Computed values

According to PBEsol, AgGaSe2 (space group Amm2) has a unit-cell volume (8 atoms) of 173.0 Å³.
At the r²SCAN level, Zr2O (space group P-3m1) shows a unit-cell volume (3 atoms) of 48.27 Å³.
At the PBEsol level, InAl2P2N (space group P3m1) shows a unit-cell volume of 111.3 Å³ and a number of atoms in the cell of 6.
At the vdW-DF-cx level, TiNbCl (space group P-3m1) shows a unit-cell volume (Z = 2) of 109.9 Å³ and a volume per atom of 18.31 Å³.
At the r²SCAN level, K6O2Te (space group P-31m) shows a unit-cell volume of 309.7 Å³ and a number of formula units Z of 1.
At the PBEsol level, Zn2In3AlO8 (space group R-3m) shows a unit-cell volume (hexagonal axes, 42 atoms) of 497.5 Å³ and a volume per atom of 11.85 Å³.
At the r2SCAN+D4 level, GaB2F7 (space group P1) shows a unit-cell volume of 135.2 Å³, a number of formula units Z of 1 and a volume per atom of 13.52 Å³.
According to PET-OMat-S (machine-learned potential), TaVCN (space group P3m1) has a unit-cell volume (4 atoms) of 40.48 Å³.